Calculated properties

Compound, Space group, Functional, Re(ε) at 633 nm, Imaginary relative permittivity (2nk) at 633 nm
Zr2Cu3Zn, P63/mmc, r²SCAN, -7.4, 21
NbPd2Zn, P4/mmm, r²SCAN, -5.9, 21
Hf3Al3C, Fd-3m, r²SCAN, 5.4, 15
Y3PtGa5, P-62m, r²SCAN, 15, 31